Calculated properties

r2SCAN+rVV10 predicts that CsAgNpS3 [Cmcm] has a root mean square displacement (RMSD) of Np along the crystallographic a axis at 298 K of 0.074 Å, a Np rms displacement from equilibrium along b, ⟨u_b²⟩^(1/2), at 298 K of 0.102 Å, a u_rms,∥c(Np, 298 K) of 0.073 Å, a root mean square displacement (RMSD) of S along the crystallographic a axis at 298 K of 0.099 Å, a S rms displacement from equilibrium along b, ⟨u_b²⟩^(1/2), at 298 K of 0.109 Å and a u_rms,∥c(S, 298 K) of 0.095 Å.
HSE06 predicts that Sr3Ga2SnSi [Imm2] (remark: without LO-TO splitting) has an ω_max(Γ) of 274 1/cm.
r2SCAN+rVV10 gives Y2AgAuSe4 [P-6m2] a n(Ag 4d) per atom summed over filled states of 9.8, a normalized first moment of the occupied Ag 4d projected density of states about the VBM of -3.37 eV, a n(Y 4d) per atom summed over filled states of 1.7, a n(Au 5d) per atom summed over filled states of 9.6, a normalized first moment of the occupied Au 5d projected density of states about the VBM of -2.40 eV and a n(Se 4p) per atom summed over filled states of 4.8.
r2SCAN+rVV10 shifted to the HSE06 gap predicts that Cs3YBi2S6 [C2/m] has a computed E_onset − Eg of 0.54 eV, an optical absorption edge at 10 μm⁻¹ (direct transitions only) of 3.33 eV, a direct optical absorption coefficient α at λ = 589 nm of 0.00 per μm and a maximum theoretical PV efficiency for a 0.5-micrometer-thick absorber (direct absorption only) of 2.8 %.